Simulation summary

[PBEsol] WZ aluminum arsenide: unit cell volume = 91.66 Å³, number of formula units Z = 2
[r²SCAN] HfZrCu2Ga2 [P-6m2]: unit cell volume = 97.56 Å³, number of atoms in the cell = 6
[r²SCAN] M-fergusonite samarium niobate: unit cell volume (Z = 4) = 310.6 Å³
[SevenNet-0 (machine-learned potential)] OsTlBr6 [R-3m] (remark: doubtful: it relaxed to a cell whose proportions differ from the given one's by over 8%): unit cell volume (hexagonal axes) = 848.0 Å³, number of formula units Z = 3, volume per atom = 35.33 Å³
[SevenNet-0 (machine-learned potential)] SnO2 [P3221]: unit cell volume = 159.1 Å³, number of atoms in the cell = 9, volume per atom = 17.68 Å³
[PBEsol] Ni₄Pt₃PdSi₈ [Pm, monoclinic]: unit cell volume (Z = 1) = 214.1 Å³
[r²SCAN] BaCuSe2 [I4/mmm]: unit cell volume = 412.8 Å³, number of atoms in the cell = 16
[HSE06] Ba2SrIn3Si3H3 [R3]: unit cell volume (hexagonal axes, Z = 3) = 816.1 Å³
[r²SCAN] In₃B₃As₂Sb₄ [P3m1, trigonal]: unit cell volume (12 atoms) = 282.2 Å³, volume per atom = 23.52 Å³
[PBEsol] KTe₂O₆ [Fd3̄m, cubic]: unit cell volume = 1125 Å³, number of formula units Z = 8
[PET-MAD-S 1.6+D3(BJ) (machine-learned potential)] La₂S₂HF [Pmmn, orthorhombic]: unit cell volume (Z = 2) = 223.4 Å³
[r²SCAN+rVV10] GaKSb₄Si₂Se₁₂ [P4̄2c, tetragonal]: unit cell volume = 1166 Å³, number of atoms in the cell = 40
[MACE-MPA-0 (machine-learned potential)] Ba3BeN2Se [P4/mmm]: unit cell volume = 182.7 Å³, number of atoms in the cell = 7
[r²SCAN+rVV10] KCuUSe3 [Cmcm]: unit cell volume = 624.5 Å³, number of formula units Z = 4
[r²SCAN+rVV10] Ba₂GeAs₂ [P2₁/c, monoclinic]: unit cell volume = 623.8 Å³, number of formula units Z = 4
[LDA] SnInNi₃Se₂ [R3̄m, rhombohedral]: unit cell volume (hexagonal axes) = 335.5 Å³, number of atoms in the cell = 21
[MACE-MPA-0 (machine-learned potential)] Nb₂LiNaO₆ [R3, rhombohedral]: unit cell volume (hexagonal axes) = 359.7 Å³, number of formula units Z = 3, volume per atom = 11.99 Å³
[PBEsol] CoNiZr₄ [I422, tetragonal]: unit cell volume (12 atoms) = 211.3 Å³
[r²SCAN] MgGeP2 [I-42d]: unit cell volume (16 atoms) = 351.9 Å³
[r²SCAN+rVV10] BeCu₂SiTe₄ [I4̄, tetragonal]: unit cell volume = 396.2 Å³, number of atoms in the cell = 16
[r²SCAN+rVV10] TcTaK₂N₄ [P2₁, monoclinic]: unit cell volume (16 atoms) = 286.4 Å³
[r²SCAN] AuCsS [Cmcm, orthorhombic]: unit cell volume (12 atoms) = 407.7 Å³, volume per atom = 33.97 Å³
[r²SCAN] Cu₂Ir₂MoW₃ [Pm, monoclinic]: unit cell volume = 115.3 Å³, number of formula units Z = 1
[EAM (force field)] Ag₂CuNi₄ [Cmcm, orthorhombic]: unit cell volume = 370.7 Å³, number of atoms in the cell = 28, volume per atom = 13.24 Å³